Calculated properties

Compound  Space group  Theory  Remark  Total spin moment [μB per formula unit]
Mn$_2$O$_5$V  #15  DFT-r2SCAN  -  0.00
CoSe$_2$Zn  #115  r²SCAN+SOC  not the ground state  2.98